Simulation summary

Ag1 Al2 Cu1 S4 (#121), interstitial sulfur (S_i), in the growth that favours it most
functional: r2SCAN with HSE06 band edges
charge-state +1 formation energy (E_F at the VB maximum): 1.25 eV
charge-state 0 formation energy (E_F at the VB maximum): 1.82 eV
charge-state -1 formation energy (E_F at the VB maximum): 3.71 eV
charge-state -2 formation energy (E_F at the VB maximum): 5.74 eV

BaCaMgSbP (Cmc21), P vacancy, in the growth that favours it most
functional: r2SCAN+rVV10 with HSE06 band edges
charge-state +3 formation energy (E_F at the VB maximum): 0.80 eV
charge-state +2 formation energy (E_F at the VB maximum): -0.02 eV
charge-state +1 formation energy (E_F at the VB maximum): 0.19 eV
charge-state 0 formation energy (E_F at the VB maximum): 1.26 eV
charge-state -1 formation energy (E_F at the VB maximum): 2.83 eV
charge-state -2 formation energy (E_F at the VB maximum): 4.55 eV

Cl1 In1 S4 Sb2 (#12), manganese substituting for indium (Mn_In), in the growth that favours it most
functional: r2SCAN+rVV10 with HSE06 band edges
charge-state -1 formation energy (E_F at the VB maximum): 1.36 eV

sulvanite copper niobium sulfide (#215), phosphorus substituting for sulfur (P_S), in the growth that favours it most
functional: r2SCAN with HSE06 band edges
remark: further charges may be stable
charge-state +1 formation energy (E_F at the VB maximum): 1.53 eV
charge-state -1 formation energy (E_F at the VB maximum): 2.46 eV

Cu2 Hg1 In2 S5 (#8), nitrogen substituting for sulfur (N_S), site 2a at 0.29 0 0.53, in the growth that favours it most
functional: r2SCAN with HSE06 band edges
charge-state 0 formation energy (E_F at the VB maximum): 3.35 eV
charge-state -1 formation energy (E_F at the VB maximum): 3.38 eV

alpha-SnO (P4/nmm), S on O's site, in the growth that favours it most
functional: r2SCAN+rVV10 with HSE06 band edges
charge-state 0 formation energy (E_F at the VB maximum): 1.59 eV

NaLi3SiO4 (I41/a), Si on Li's site, site 16f at 0.03 0.09 0.56, in the growth that favours it most
functional: r2SCAN with HSE06 band edges
remark: further charges may be stable
charge-state +3 formation energy (E_F at the VB maximum): -8.37 eV
charge-state +2 formation energy (E_F at the VB maximum): -4.01 eV

indium gallium zinc oxide (#160), sodium interstitial (Na_i), in the growth that favours it most
functional: r2SCAN with HSE06 band edges
charge-state +1 formation energy (E_F at the VB maximum): -1.04 eV
charge-state 0 formation energy (E_F at the VB maximum): 1.94 eV

Ag4 Ge2 Hg1 S7 (#9), vacant silver site (Va_Ag), site 4a at 0.21 0.31 0.07, in the growth that favours it most
functional: r2SCAN with HSE06 band edges
charge-state +1 formation energy (E_F at the VB maximum): 0.38 eV
charge-state -1 formation energy (E_F at the VB maximum): 1.19 eV

M'-YTaO4 (P2/c), interstitial Y, in the growth that favours it most
functional: r2SCAN with HSE06 band edges
charge-state +3 formation energy (E_F at the VB maximum): -5.68 eV
charge-state +2 formation energy (E_F at the VB maximum): -2.07 eV
charge-state +1 formation energy (E_F at the VB maximum): 2.05 eV
charge-state 0 formation energy (E_F at the VB maximum): 6.72 eV

ThNI (P4/nmm), I on N's site, in the growth that favours it most
functional: r2SCAN+rVV10 with HSE06 band edges
charge-state +2 formation energy (E_F at the VB maximum): 0.66 eV
charge-state +1 formation energy (E_F at the VB maximum): 3.62 eV

ordered Mg0.5Zn0.5Se (#31), hydrogen interstitial (H_i), in the growth that favours it most
functional: r2SCAN+rVV10 with HSE06 band edges
charge-state +1 formation energy (E_F at the VB maximum): 0.50 eV
charge-state -1 formation energy (E_F at the VB maximum): 3.77 eV

Ag1 Cu1 Ge1 Se3 (#9), interstitial selenium (Se_i), in the growth that favours it most
functional: r2SCAN with HSE06 band edges
remark: further charges may be stable
charge-state 0 formation energy (E_F at the VB maximum): 2.09 eV

rubidium molybdenyl iodate (#33), praseodymium substituting for rubidium (Pr_Rb), in equilibrium with the phases into which the crystal would decompose
functional: r2SCAN with HSE06 band edges
remark: further charges may be stable
charge-state +2 formation energy (E_F at the VB maximum): -1.44 eV
charge-state +1 formation energy (E_F at the VB maximum): 1.42 eV

Cd3 S2 Te1 (#43), interstitial sulfur (S_i), in the growth that favours it most
functional: r2SCAN+rVV10 with HSE06 band edges
charge-state +1 formation energy (E_F at the VB maximum): 1.34 eV
charge-state 0 formation energy (E_F at the VB maximum): 1.55 eV

BiTaO4 (Pnna), Cr on Ta's site, in the growth that favours it most
functional: r2SCAN with HSE06 band edges
charge-state 0 formation energy (E_F at the VB maximum): 1.24 eV
charge-state -1 formation energy (E_F at the VB maximum): 3.13 eV
charge-state -2 formation energy (E_F at the VB maximum): 5.30 eV

ordered ZnTe0.5Se0.5 (#115), selenium antisite on the tellurium site (Se_Te), in the growth that favours it most
functional: r2SCAN+rVV10 with HSE06 band edges
charge-state 0 formation energy (E_F at the VB maximum): -0.07 eV

cotunnite-type calcium hydride (#62), silver substituting for calcium (Ag_Ca), in the growth that favours it most
functional: r2SCAN with HSE06 band edges
remark: further charges may be stable
charge-state -3 formation energy (E_F at the VB maximum): 13.77 eV

zinc tantalate (#60), aluminum substituting for zinc (Al_Zn), in the growth that favours it most
functional: r2SCAN with HSE06 band edges
remark: further charges may be stable
charge-state +1 formation energy (E_F at the VB maximum): -3.34 eV

rock-salt cadmium sulfide, fluorine substituting for sulfur (F_S), in the growth that favours it most
functional: r2SCAN with HSE06 band edges
charge-state +1 formation energy (E_F at the VB maximum): -1.16 eV
charge-state 0 formation energy (E_F at the VB maximum): 0.07 eV

Zn2Sn2As3P (C2), Sn vacancy, in the growth that favours it most
functional: r2SCAN+rVV10 with HSE06 band edges
charge-state -4 formation energy (E_F at the VB maximum): 6.56 eV

ilmenite-type calcium stannate, interstitial calcium (Ca_i), in the growth that favours it most
functional: r2SCAN with HSE06 band edges
charge-state +2 formation energy (E_F at the VB maximum): -3.69 eV
charge-state 0 formation energy (E_F at the VB maximum): 4.90 eV

wolframite-type MgWO4 (P2/c), Mg vacancy, in the growth that favours it most
functional: r2SCAN with HSE06 band edges
remark: further charges may be stable
charge-state +3 formation energy (E_F at the VB maximum): 1.01 eV
charge-state +2 formation energy (E_F at the VB maximum): 1.73 eV
charge-state +1 formation energy (E_F at the VB maximum): 3.11 eV
charge-state 0 formation energy (E_F at the VB maximum): 4.58 eV
charge-state -1 formation energy (E_F at the VB maximum): 5.54 eV
charge-state -2 formation energy (E_F at the VB maximum): 6.90 eV

Al1 Ge1 Li1 (#216), lithium antisite on the aluminum site (Li_Al), in the growth that favours it most
functional: r2SCAN with HSE06 band edges
charge-state 0 formation energy (E_F at the VB maximum): 0.90 eV
charge-state -1 formation energy (E_F at the VB maximum): 0.92 eV
charge-state -2 formation energy (E_F at the VB maximum): 1.00 eV